Ti4N5 [I4/m, no. 87] by DFT (r2SCAN) -> shear modulus 169 GPa, Young's modulus of elasticity 409 GPa
Rb4P21I [Cmcm, no. 63] by r²SCAN+rVV10 -> n-type DOS effective mass 1.2 m0, conduction band effective density of states Nc at room temperature 3.2e+19 per cm³, energy separation to the next conduction band 0.29 eV, effective mass (holes) 2.3 m0, DOS effective mass m*_DOS (holes) 2.5 m0, effective density of states in the valence band at room temperature 1e+20 per cm³
IrCuAl4 [P4/mcc, no. 124] by DFT (r2SCAN) -> lowest zone-center optical phonon frequency (negative if imaginary) 66.73 1/cm
D019 Fe3Ga, Co on the Fe site, site fraction 1/18 by optPBE-vdW -> density of states N(E) averaged over approximately EF ± 0.4 eV 0.792 states/eV per atom, degree of spin polarisation around EF -23.39 %, total spin magnetic moment of the cell 38.73 μB, maximum atom-resolved spin moment 2.282 μB
BaO [P63mc] by DFT (r2SCAN) -> atomic volume 24.4 Å³/atom
Mg2SeI2 [R-3m, no. 166], 2D slab, layer count 2 by HSE06+D3 -> CBM effective mass 0.30 m0
film of ZrSiS (001) (P4/nmm) on ScPt (110) (Pm-3m) by r²SCAN+rVV10 -> work per unit area to separate the interface into two free surfaces 1.37 J/m2, shortest nearest-neighbor distance across the interface 2.46 Å, CPD 1.15 eV
K2SmHoTe4 [P2/m, no. 10] by r²SCAN+rVV10 -> hole effective mass along [100] 0.37 m0, mh* along b 0.37 m0, hole effective mass perpendicular to the ab plane 2.2 m0
Hf4AsTe5 [C2/m] by r²SCAN+rVV10 -> ε2^inter(0.5 eV) 11, ε2^inter(0.75 eV) 7.3, ε2^inter(1 eV) 7.9, ε2^inter(1.25 eV) 17, ε2^inter(1.5 eV) 21, ε2^inter(2 eV) 17
TiIBr [Pmn2_1, no. 31] by r²SCAN+U+rVV10 -> CBM effective mass 5.70 m0
Ba2Sc2O5 [Ima2] by hybrid DFT (HSE06) -> calculated band gap Eg 4.31 eV
Al7BN8 [Cm], Cr on Al's site, site 4b at 0.34 0.24 0.17 by hybrid DFT (HSE06) -> transition level ε(+3/+2) measured from the VBM 0.23 eV, transition level ε(+3/+2) measured down from the CBM 4.83 eV, transition level ε(+2/+1) measured from the VBM 1.00 eV, transition level ε(+2/+1) measured down from the CBM 4.06 eV, transition level ε(+1/0) measured from the VBM 2.15 eV, transition level ε(+1/0) measured down from the CBM 2.91 eV
SrCu2GeSe4 [Ama2, no. 40], Sb on the Ge site, under the most favorable growth conditions for the defect by r²SCAN with HSE06 band edges -> defect formation energy at the valence band maximum (q = +1) 0.48 eV, defect formation energy at the valence band maximum (q = 0) 1.22 eV, defect formation energy at the valence band maximum (q = -1) 2.38 eV, defect formation energy at the valence band maximum (q = -2) 4.48 eV
Ti3PtO [I4/mcm, no. 140] by DFT (r2SCAN) -> plasma energy 3.05 eV, rms electron group velocity at EF 2.64 ×10⁵ m/s, λ × ρ0 15.4 ×10⁻¹⁶ Ω m², lowest plasma frequency ωp 2.56 eV, highest plasma frequency ωp in any direction 3.85 eV, resistivity–mean free path product along the best axis 10.5 ×10⁻¹⁶ Ω m²
LaZnGeI [R-3m, no. 166], +1.2% (0001) biaxial strain by PET-OMat-S+D3(BJ) (machine-learned potential) -> atomic volume 29.0 Å³/atom
H2TeO4 [P2_1/c, no. 14] by r²SCAN+rVV10 -> dNN(H–O) 0.98 Å, dNN(Te–O) 1.91 Å